First-principles data

## O (I4/mmm)
r2SCAN+D3(BJ) results
unit-cell volume: 41.31 Å³
number of atoms in the cell: 4